[GGA-PBEsol] LaGe (space group Pnma): lowest Γ-point phonon frequency excluding acoustic modes (imaginary reported as negative) = 71.72 cm-1, directionally averaged linear coefficient of thermal expansion (CTE) at 300 K = 10.67 ppm/°C, Grüneisen γ(300 K) = 1.419, Cp(300 K) = 50.28 J/(mol K), absolute entropy at 298.15 K = 81.92 J/(mol K)
[r²SCAN] Sc2CoCu (space group P4/mmm): energy above the convex hull = 29 meV/atom, energy of cohesion = 4.43 eV per atom, total density of states (TDOS) at EF = 0.64 per eV per atom, Sommerfeld constant without mass enhancement = 6.00 mJ/(mol K²), density ρ = 5.39 g/cm3
[r²SCAN] CeMn2Si2 (space group I4/mmm): energy above the convex hull = 0.0 meV/atom, energy of cohesion = 4.56 eV per atom, total density of states (TDOS) at EF = 0.81 per eV per atom, Sommerfeld constant without mass enhancement = 9.60 mJ/(mol K²), density ρ = 5.71 g/cm3
[r²SCAN] YbPtAs (space group P63/mmc): energy above the convex hull = 0.0 meV/atom, energy of cohesion = 4.75 eV per atom, total density of states (TDOS) at EF = 1.39 per eV per atom, Sommerfeld constant without mass enhancement = 9.81 mJ/(mol K²), density ρ = 11.98 g/cm3, formation energy with SOC = -1.219 eV per atom
[r²SCAN+rVV10] SrAg2SbCl8 (space group P2/m): energy above the convex hull = 79 meV/atom, energy of cohesion = 3.10 eV per atom, total density of states (TDOS) at EF = 0.25 per eV per atom, Sommerfeld constant without mass enhancement = 7.1 mJ/(mol K²), density ρ = 3.68 g/cm3, formation energy with SOC = -1.296 eV per atom
[GGA-PBEsol] zinc-blende MgSe (space group F-43m): directionally averaged linear coefficient of thermal expansion (CTE) at 300 K = 4.771 ppm/°C, Grüneisen γ(300 K) = 0.472, Cp(300 K) = 46.06 J/(mol K), absolute entropy at 298.15 K = 66.20 J/(mol K) [experiment: MgSe (phase not stated): standard entropy = 62.8 J/(mol K) (298 K); MgSe (rock salt, Fm-3m): heat capacity = 47.98 J/(mol K) (298 K)]
[PBEsol+DMFT] K2TiRuC6 (space group Fm-3m): electronic specific-heat coefficient γ = 11.93 mJ/(mol K²)
[r²SCAN+DMFT at 600 K with a fixed double counting] Ti2Co3RhIn2 (space group Pn-3m), double counting: fixed, bands: r2scan, kelvin: 600: magnetic-ion contribution to the states at the poorer edge of the DMFT gap (0 if there is no gap or a wide band sets it) = 0.00 %, electronic heat capacity coefficient by DMFT = 39.2 mJ/(mol K²)
[r²SCAN] Sr2Ni4SnAs3 (space group P-4m2): energy above the convex hull = 79 meV/atom, energy of cohesion = 4.02 eV per atom, total density of states (TDOS) at EF = 0.58 per eV per atom, Sommerfeld constant without mass enhancement = 13.7 mJ/(mol K²), density ρ = 6.98 g/cm3, formation energy with SOC = -0.611 eV per atom
[PBEsol+DMFT] Ti3Co3NiPtAl2 (space group Cm): electronic specific-heat coefficient γ = 37.19 mJ/(mol K²)
[PBEsol+DMFT] Ti2TaGe6 (space group C222): electronic specific-heat coefficient γ = 7.425 mJ/(mol K²)
[r²SCAN] Ca2Rh2As (space group C2/c): energy above the convex hull = 56 meV/atom, energy of cohesion = 4.39 eV per atom, total density of states (TDOS) at EF = 0.19 per eV per atom, Sommerfeld constant without mass enhancement = 2.20 mJ/(mol K²), density ρ = 5.90 g/cm3